First-principles data

[r²SCAN+rVV10 shifted to the HSE06 gap] Fr2I6Zr (Fm-3m): α at 589 nm (direct transitions only) = 0.00 per μm, ideal solar conversion efficiency of a 0.5 micron thick PV cell without phonon-assisted absorption = 7.1 %